| Formula | Space group | System | lab value | Theory | Remark | Sommerfeld parameter γ [mJ/(mol K²)] |
|---|---|---|---|---|---|---|
| RuIr₄ | I4/m | - | - | PBEsol+DMFT | - | 11.250 |
| RhNiAu₂O₄ | R3̄m | 1 + 1 superlattice | - | PBEsol+DMFT | doubtful: the k-mesh, or the interpolation on it, may be too coarse | 27.648 |
| Ru₃Sc₄Si | P4/mmm | - | - | PBEsol+DMFT | - | 11.072 |
| Mo₃CrC₂N₂ | P3m1 | - | - | PBEsol+DMFT | - | 8.624 |
| RuCrNb₂N₂ | P4mm | - | - | PBEsol+DMFT | - | 20.100 |
| Pb₃Nb₂TiMg₆ | C2/m | - | - | PBEsol+DMFT | - | 33.61 |
| CoSrSi | P4/nmm | - | - | PBEsol+DMFT | - | 4.248 |
| BiPd₄InSb₂ | Imm2 | - | - | PBEsol+DMFT | - | 7.240 |
| Ga₈CuCoRh₆ | I4/mmm | - | - | PBEsol+DMFT | - | 26.40 |
| Ni₂Pt | P3̄m1 | on the lattice of CoNi2 | - | PBEsol+DMFT | - | 20.052 |
| NbW3SSe7 | P3m1 | - | - | PBEsol+DMFT | - | 7.84 |
| Al₂WTi₂ | C2/m | - | - | PBEsol+DMFT | - | 10.735 |
| VMo₂Se₆ | C2/m | - | - | PBEsol+DMFT | - | 19.539 |
| MoNbSeTe₃ | P3m1 | +3% biaxial strain in the (0001) plane | - | PBEsol+DMFT | - | 12.066 |
| WMoVSe6 | Cm | - | - | PBEsol+DMFT | - | 21.150 |
| ZrCr6Ge6 | P6/mmm | - | - | PBEsol+DMFT | - | 34.33 |
| hexagonal SnFe₃ | - | - | - | PBEsol+DMFT | - | 186.24 |
| VCuIn2 | P4/mmm | - | - | PBEsol+DMFT | - | 11.860 |
| GaNi₃ | I4/mmm | - | GaNi3 (Cu3Au type, Pm-3m): Sommerfeld coefficient 24 mJ/(mol K²) | PBEsol+DMFT | - | 15.272 |
| Zn₃Ni₂PtZr₃(101̄0) surface | P6̄2m | 18.0 Å film | - | PBEsol+DMFT | - | 16.308 |
| FeSi | Pm-3m | - | FeSi (cubic, P213): Sommerfeld coefficient 5.1 mJ/(mol K²) (linear term below 0.1 K, from defect-induced carriers) | PBEsol+DMFT | - | 1.972 |
| RuCrNb₂(110) surface | P4/mmm | 4.4 Å film | - | PBEsol+DMFT | - | 35.304 |
| Pd₂SrP₄ | I4/mmm | - | - | PBEsol+DMFT | - | 2.541 |
| TiZrHf₂O₂ | C2/m | - | - | PBEsol+DMFT | - | 4.146 |